First-principles data

a-InO (atomic ratio In:O = 40:60), Sb on the In site (SbIn), mean over sites | DFT-HSE06 (remark: this method missed its lab check; a learned potential made the glass) | vertical (Franck–Condon) 0 → +1 transition level above the VBM: 0.99 eV | vertical transition level (0 → +1), depth below the conduction band minimum: 1.14 eV
a-ZrO (atomic ratio Zr:O = 33.3:66.7), Pd on the Zr site (PdZr), mean over sites | DFT-HSE06 (remark: this method missed its lab check; a learned potential made the glass) | vertical (Franck–Condon) -1 → -2 transition level above the VBM: 3.45 eV | vertical transition level (-1 → -2), depth below the conduction band minimum: 1.76 eV | vertical (Franck–Condon) -2 → -1 transition level above the VBM: 0.76 eV | vertical transition level (-2 → -1), depth below the conduction band minimum: 4.45 eV | vertical (Franck–Condon) -3 → -2 transition level above the VBM: 2.13 eV | vertical transition level (-3 → -2), depth below the conduction band minimum: 3.08 eV
a-SiO (atomic ratio Si:O = 33.3:66.7), Sc on the Si site (ScSi), mean over sites | DFT-HSE06 (remark: this method missed its lab check; a learned potential made the glass; HSE06 spreads holes too much in silica) | vertical (Franck–Condon) 0 → -1 transition level above the VBM: 4.16 eV | vertical transition level (0 → -1), depth below the conduction band minimum: 3.33 eV | vertical (Franck–Condon) -1 → 0 transition level above the VBM: 0.75 eV | vertical transition level (-1 → 0), depth below the conduction band minimum: 6.75 eV
a-InGaZnO (atomic ratio In:Ga:Zn:O = 14.3:14.3:14.3:57.1), C on the O site (CO), mean over sites | DFT-HSE06 (remark: this method missed its lab check; a learned potential made the glass) | vertical (Franck–Condon) -2 → -1 transition level above the VBM: 1.35 eV | vertical transition level (-2 → -1), depth below the conduction band minimum: 1.34 eV
amorphous TiO2, interstitial N, mean over sites | DFT-HSE06 (remark: this method missed its lab check; a learned potential made the glass) | vertical (Franck–Condon) -3 → -2 transition level above the VBM: 1.02 eV | vertical transition level (-3 → -2), depth below the conduction band minimum: 3.21 eV